According to DFT-r2SCAN, Ni<sub>15</sub>Fe<sub>4</sub>As [P4/mmm, tetragonal] (remark: the magnetic order is undecided) has a total magnetic moment per formula unit of 22.64 Bohr magnetons.
At the DFT-r2SCAN level, Cu<sub>3</sub>AgRh<sub>2</sub> [P4/mmm, tetragonal] (remark: another spin order may be lower) shows a total magnetic moment per formula unit of 1.59 Bohr magnetons.